Q: What does r2SCAN meta-GGA give for tetragonal Ag₂AuMg₃Sc₂ (P4̄m2)?
A: The energy above the hull (EAH) is 42 meV/atom, the atomisation energy per atom is 3.14 eV per atom, the electronic density of states at the Fermi level N(EF) is 0.52 per eV per atom, the bare Sommerfeld coefficient is 9.84 mJ/(mol K²), the density is 6.16 g/cc and the E_form (SOC) is -0.353 eV per atom.

Q: What does r2SCAN meta-GGA give for orthorhombic AgCa₃Pt₂ (Cmmm)?
A: The energy above the hull (EAH) is 36 meV/atom, the atomisation energy per atom is 4.16 eV per atom, the electronic density of states at the Fermi level N(EF) is 0.28 per eV per atom, the bare Sommerfeld coefficient is 3.96 mJ/(mol K²), the density is 7.77 g/cc and the E_form (SOC) is -0.701 eV per atom.

Q: What does r2SCAN+rVV10 give for monoclinic As₂NSSr₆ (P2₁/c)?
A: The energy above the hull (EAH) is 77 meV/atom, the atomisation energy per atom is 3.90 eV per atom, the electronic density of states at the Fermi level N(EF) is 0.27 per eV per atom, the bare Sommerfeld coefficient is 6.4 mJ/(mol K²) and the density is 4.12 g/cc.

Q: What does r2SCAN meta-GGA give for tetragonal BaCuGaGe₂ (I4̄m2)?
A: The energy above the hull (EAH) is 65 meV/atom, the atomisation energy per atom is 3.68 eV per atom, the electronic density of states at the Fermi level N(EF) is 0.18 per eV per atom, the bare Sommerfeld coefficient is 2.15 mJ/(mol K²) and the density is 6.53 g/cc.

Task: estimate the r2SCAN meta-GGA result for orthorhombic CaGa₆Mg₆ (Immm).
Answer: energy above the hull (EAH) 83 meV/atom, atomisation energy per atom 2.44 eV per atom, electronic density of states at the Fermi level N(EF) 0.29 per eV per atom, bare Sommerfeld coefficient 8.7 mJ/(mol K²) and density 3.88 g/cc

Q: What does r2SCAN meta-GGA give for monoclinic AuCTi₃ (P2₁/m)?
A: The energy above the hull (EAH) is 75 meV/atom, the atomisation energy per atom is 5.66 eV per atom, the electronic density of states at the Fermi level N(EF) is 0.60 per eV per atom, the bare Sommerfeld coefficient is 7.05 mJ/(mol K²), the density is 7.97 g/cc and the E_form (SOC) is -0.662 eV per atom.

Task: estimate the r2SCAN+rVV10 result for monoclinic Mn₂Na₃Te₆U (C2/m).
Answer: energy above the hull (EAH) 21 meV/atom, atomisation energy per atom 3.49 eV per atom, electronic density of states at the Fermi level N(EF) 0.11 per eV per atom, bare Sommerfeld coefficient 3.1 mJ/(mol K²), density 5.71 g/cc and E_form (SOC) -0.885 eV per atom

Task: estimate the r2SCAN meta-GGA result for rhombohedral BiPd₆Se (R3̄m).
Answer: energy above the hull (EAH) 94 meV/atom, atomisation energy per atom 3.83 eV per atom, electronic density of states at the Fermi level N(EF) 0.56 per eV per atom, bare Sommerfeld coefficient 10.64 mJ/(mol K²), density 11.61 g/cc and E_form (SOC) -0.117 eV per atom

Task: estimate the r2SCAN+rVV10 result for half-Heusler BiGdPt.
Answer: energy above the hull (EAH) 0.0 meV/atom, atomisation energy per atom 5.43 eV per atom, electronic density of states at the Fermi level N(EF) 0.009 per eV per atom, bare Sommerfeld coefficient 0.06 mJ/(mol K²), density 12.33 g/cc and E_form (SOC) -1.061 eV per atom

Task: estimate the r2SCAN meta-GGA result for Li2AgSn (Fm-3m).
Answer: energy above the hull (EAH) 88 meV/atom, atomisation energy per atom 2.61 eV per atom, electronic density of states at the Fermi level N(EF) 0.28 per eV per atom, bare Sommerfeld coefficient 2.64 mJ/(mol K²), density 5.87 g/cc and E_form (SOC) -0.286 eV per atom

Task: estimate the r2SCAN meta-GGA result for orthorhombic AuIn₂La (Cmcm).
Answer: energy above the hull (EAH) 19 meV/atom, atomisation energy per atom 3.74 eV per atom, electronic density of states at the Fermi level N(EF) 0.43 per eV per atom, bare Sommerfeld coefficient 4.04 mJ/(mol K²), density 9.51 g/cc and E_form (SOC) -0.717 eV per atom

Task: estimate the r2SCAN meta-GGA result for tetragonal Fe₃IrPd₁₂ (P4/mmm).
Answer: energy above the hull (EAH) 70 meV/atom, atomisation energy per atom 4.46 eV per atom, electronic density of states at the Fermi level N(EF) 0.69 per eV per atom, bare Sommerfeld coefficient 25.9 mJ/(mol K²), density 11.71 g/cc and E_form (SOC) -0.074 eV per atom

Q: What does r2SCAN meta-GGA give for tetragonal FeMn₂Rh₉ (P4/mmm)?
A: The energy above the hull (EAH) is 20 meV/atom, the atomisation energy per atom is 5.19 eV per atom, the electronic density of states at the Fermi level N(EF) is 0.91 per eV per atom, the bare Sommerfeld coefficient is 25.8 mJ/(mol K²) and the density is 11.08 g/cc.

Task: estimate the r2SCAN meta-GGA result for cubic AlTi₇ (Fm3̄m).
Answer: energy above the hull (EAH) 89 meV/atom, atomisation energy per atom 4.61 eV per atom, electronic density of states at the Fermi level N(EF) 1.14 per eV per atom, bare Sommerfeld coefficient 21.52 mJ/(mol K²) and density 4.39 g/cc

Task: estimate the r2SCAN meta-GGA result for tetragonal Mn₂PdPt (I4/mmm).
Answer: energy above the hull (EAH) 0.0 meV/atom, atomisation energy per atom 4.72 eV per atom, electronic density of states at the Fermi level N(EF) 0.10 per eV per atom, bare Sommerfeld coefficient 0.96 mJ/(mol K²), density 11.63 g/cc and E_form (SOC) -0.649 eV per atom

Q: What does r2SCAN meta-GGA give for Ac4Cu3GaO12 (Im-3m)?
A: The energy above the hull (EAH) is 20 meV/atom, the atomisation energy per atom is 5.56 eV per atom, the electronic density of states at the Fermi level N(EF) is 0.09 per eV per atom, the bare Sommerfeld coefficient is 4.2 mJ/(mol K²), the density is 9.34 g/cc and the E_form (SOC) is -2.423 eV per atom.

Task: estimate the r2SCAN meta-GGA result for SrPd2AsH (Cmcm).
Answer: energy above the hull (EAH) 0.0 meV/atom, atomisation energy per atom 3.79 eV per atom, electronic density of states at the Fermi level N(EF) 0.28 per eV per atom, bare Sommerfeld coefficient 3.25 mJ/(mol K²) and density 7.50 g/cc

Task: estimate the r2SCAN meta-GGA result for Ca2Zn5Al3 (Ibam).
Answer: energy above the hull (EAH) 49 meV/atom, atomisation energy per atom 2.50 eV per atom, electronic density of states at the Fermi level N(EF) 0.36 per eV per atom, bare Sommerfeld coefficient 8.5 mJ/(mol K²) and density 4.23 g/cc

Task: estimate the r2SCAN meta-GGA result for monoclinic Co₄Ir₃Ni (C2/m).
Answer: energy above the hull (EAH) 67 meV/atom, atomisation energy per atom 5.56 eV per atom, electronic density of states at the Fermi level N(EF) 0.88 per eV per atom, bare Sommerfeld coefficient 16.56 mJ/(mol K²), density 14.55 g/cc and E_form (SOC) 0.053 eV per atom

Q: What does r2SCAN+rVV10 give for Tl3PaPu2S6 (C2/m)?
A: The energy above the hull (EAH) is 54 meV/atom, the atomisation energy per atom is 4.78 eV per atom, the electronic density of states at the Fermi level N(EF) is 0.64 per eV per atom, the bare Sommerfeld coefficient is 18.0 mJ/(mol K²), the density is 7.83 g/cc and the E_form (SOC) is -1.408 eV per atom.

Q: What does r2SCAN meta-GGA give for orthorhombic Mn₂RhS₄ (Imma)?
A: The energy above the hull (EAH) is 31 meV/atom, the atomisation energy per atom is 4.24 eV per atom, the electronic density of states at the Fermi level N(EF) is 0.19 per eV per atom, the bare Sommerfeld coefficient is 3.08 mJ/(mol K²) and the density is 4.42 g/cc.

Task: estimate the r2SCAN meta-GGA result for orthorhombic PdSrZn₄ (Pmma).
Answer: energy above the hull (EAH) 90 meV/atom, atomisation energy per atom 2.28 eV per atom, electronic density of states at the Fermi level N(EF) 0.42 per eV per atom, bare Sommerfeld coefficient 5.94 mJ/(mol K²) and density 6.40 g/cc

Task: estimate the r2SCAN meta-GGA result for cubic HfIr₇ (Fm3̄m).
Answer: energy above the hull (EAH) 11 meV/atom, atomisation energy per atom 7.44 eV per atom, electronic density of states at the Fermi level N(EF) 0.60 per eV per atom, bare Sommerfeld coefficient 11.28 mJ/(mol K²), density 21.46 g/cc and E_form (SOC) -0.410 eV per atom

Q: What does r2SCAN meta-GGA give for tetragonal Hf₃Pd₁₂Ti (P4/mmm)?
A: The energy above the hull (EAH) is 12 meV/atom, the atomisation energy per atom is 5.37 eV per atom, the electronic density of states at the Fermi level N(EF) is 0.15 per eV per atom, the bare Sommerfeld coefficient is 5.6 mJ/(mol K²), the density is 12.43 g/cc and the E_form (SOC) is -0.813 eV per atom.